HfTiNbN3 (Imm2) / PBEsol / volume of the unit cell (Z = 2) 125.3 Å³ / volume per atom 10.44 Å³
Ga2 Pt4 Rh1 (Ibam) / r2SCAN / unit cell volume (Z = 4) 419.4 Å³
Pd5 Sb1 Se1 (P4/mmm) / r2SCAN / unit cell volume (Z = 1) 118.0 Å³
La1 O6 Pb1 Sn2 (R32) / MACE-MPA-0 (machine-learned potential) / cell volume (hexagonal axes, Z = 3) 438.2 Å³
Heusler Cu$_{2}$MnSn / PBE / unit cell volume 242.9 Å³ / number of formula units Z 4 / volume per atom 15.18 Å³
TaVB2 (Amm2) / r2SCAN / cell volume V (8 atoms) 81.36 Å³ / volume per atom 10.17 Å³
B6 V5 (Cmmm) / r2SCAN / unit-cell volume (Z = 2) 189.9 Å³
Al1 In2 N5 Y2 (R$\bar{3}$m) / PBEsol / unit-cell volume (hexagonal axes, Z = 3) 372.0 Å³
In1 O1 Sr3 (Pm$\bar{3}$m) / vdW-DF-cx / conventional cell volume 137.0 Å³ / number of atoms in the cell 5
LaYNb2O8 (C2) / r2SCAN / volume of the unit cell (Z = 2) 314.9 Å³ / volume per atom 13.12 Å³
Ba3Ru2CoO9 (P-3m1) / PBE+U / volume of the unit cell 411.3 Å³ / number of atoms in the cell 30
MgZnO2 (P63mc) / PET-MAD-S 1.6 (machine-learned potential) / unit cell volume (8 atoms) 94.52 Å³
As4 O8 (C2/c) / r2SCAN+rVV10 / unit cell volume 699.4 Å³ / number of formula units Z 4
Gd6UO12 (R-3) / PBEsol / unit cell volume (hexagonal axes) 818.8 Å³ / number of atoms in the cell 57
Pd4Cu2InSn (Cmmm) / PBEsol / cell volume (16 atoms) 239.7 Å³ / volume per atom 14.98 Å³
Al1 V2 (I4/mcm) / HSE06 (remark: doubtful) / unit cell volume 169.5 Å³ / number of formula units Z 4
Ag2 Ca1 Ge2 Mg4 (P4/mmm) / r2SCAN / conventional cell volume (Z = 1) 182.9 Å³
AgLiS (Cmcm) / PBE+D3(BJ) / volume of the conventional unit cell 211.0 Å³ / number of formula units Z 4
Ti1 W3 (Ama2) / PET-MAD-S 1.6 (machine-learned potential) / unit cell volume (Z = 4) 259.1 Å³
MnRuAs (P-62m) / MACE-MPA-0 (machine-learned potential) / volume of the unit cell (9 atoms) 134.6 Å³
Ca2 Cd1 P2 (Cmc2$_{1}$) / optB86b-vdW / volume of the conventional unit cell (20 atoms) 463.6 Å³ / volume per atom 23.18 Å³
SrTa$_{2}$O$_{6}$ (strontium metatantalate) (C2/m) / Hartree-Fock / unit cell volume (18 atoms) 271.4 Å³ / volume per atom 15.08 Å³
Al1 Sb3 Sr3 (Pnma) / r2SCAN+rVV10 / unit cell volume 932.1 Å³ / number of atoms in the cell 28
Nb1 Ti1 (Pm$\bar{3}$m) / r2SCAN / unit cell volume 35.42 Å³ / number of atoms in the cell 2
TaMo8 (I4/mmm) / PBEsol / volume of the conventional unit cell (Z = 2) 279.9 Å³
Cu2 Sn1 Te3 (Imm2) / r2SCAN / cell volume (12 atoms) 344.5 Å³
BaIn2TeSe3 (C2) / MACE-MPA-0 (machine-learned potential) / cell volume (Z = 2) 487.1 Å³
HP3-silicon(IV) sulfide / PBEsol / volume of the conventional unit cell 260.2 Å³ / number of atoms in the cell 12 / volume per atom 21.69 Å³
MgFe$_{2}$O$_{4}$ (magnesium ferrite) (Imma) / rVV10 / unit cell volume 297.4 Å³ / number of formula units Z 4
Cu1 S4 Sb1 (C2/c) / HSE06+D3(BJ) / conventional cell volume (Z = 4) 571.1 Å³
Al3 As1 Ga1 N2 Sb1 (Cm) / PET-OMat-S (machine-learned potential) / cell volume (16 atoms) 288.9 Å³
NaCl-type caesium fluoride / r2SCAN+rVV10 / volume of the conventional unit cell 211.0 Å³ / number of atoms in the cell 8